Calculated properties

r2SCAN+U ΔSCF, scaled to measurement gives LaYI₂Cl₄ (R32) an estimated lowest 4f→5d absorption energy of Ce³⁺ of 3.19 eV.
r2SCAN+U ΔSCF, scaled to measurement gives Ba₂Si₃O₈ (P2₁/c) an estimated lowest 4f→5d absorption energy of Ce³⁺ of 3.98 eV.